Computed values

| Formula | Theory | Remark | Static dielectric constant |
|---|---|---|---|
| Hf0.66Al0.16Zr0.12Lu0.06O1.89 glass | DFT (r2SCAN) | a learned potential made the glass | 18.240 |
| Nb0.51Ge0.17Ti0.17La0.15O2.18 glass | DFT (r2SCAN) | a learned potential made the glass | 20.375 |
| silicon calcium boron oxynitride glass (Ca/(Si+Ca+B) = 0.37, B/(Si+Ca+B) = 0.09, N/(N+O) = 0.43) | DFT (r2SCAN) | a learned potential made the glass | 9.242 |
| amorphous Sb40Ga24Te26Se10 | DFT (r2SCAN) | a learned potential made the glass | 25.879 |